First-principles data

We ran r²SCAN on IrRh (space group P4/mmm, No. 123) and found that its unit cell volume (Z = 1) is 28.03 Å³. When Ca2PdGe3 (space group Fmmm) is calculated with r²SCAN, the unit cell volume is 1056 Å³, the number of formula units Z is 8 and the volume per atom is 21.99 Å³.